Computed values

Q: What does LDA give for tetragonal V3S2 (I4/mmm)?
A: The unit cell volume (10 atoms) is 137.2 Å³.

Q: What does r2SCAN give for triclinic Zr3Ti3N (P1)?
A: The unit cell volume is 126.6 Å³ and the number of formula units Z is 1.

Q: What does r2SCAN give for rhombohedral ordered ScSe0.75S0.25 (R-3m)?
A: The unit cell volume (hexagonal axes, 24 atoms) is 473.0 Å³.

Q: What does PBE give for Ti2CS MAX phase?
A: The unit cell volume (8 atoms) is 100.0 Å³.

Task: estimate the r²SCAN+rVV10 result for rhombohedral PtAu (R-3m).
Answer: unit cell volume (hexagonal axes) 96.48 Å³ and number of atoms in the cell 6

Q: What does PBEsol give for Co3Al4 (R3m)?
A: The unit cell volume (hexagonal axes, 21 atoms) is 269.7 Å³.

Task: estimate the r²SCAN+rVV10 result for triclinic LiScU2O4Cl8 (P-1).
Answer: unit cell volume 354.7 Å³, number of atoms in the cell 16 and volume per atom 22.17 Å³

Q: What does SevenNet-l3i5 (machine-learned potential) give for orthorhombic Co4Pd3Ni (Immm)?
A: The unit cell volume (Z = 2) is 202.3 Å³ and the volume per atom is 12.64 Å³.

Task: estimate the HSE06 result for Cs2CuIrCl6 (Fm-3m).
Answer: unit cell volume (Z = 4) 1010 Å³

Q: What does r2SCAN give for tetragonal Mn3Pt5 (P4/mmm) (remark: not the ground state)?
A: The unit cell volume is 120.2 Å³, the number of formula units Z is 1 and the volume per atom is 15.03 Å³.

Q: What does LDA give for rock-salt SrO (Fm-3m)?
A: The unit cell volume is 129.6 Å³ and the number of atoms in the cell is 8.

Q: What does r²SCAN+rVV10 give for MnZr3N5 (C2/m)?
A: The unit cell volume (36 atoms) is 414.0 Å³.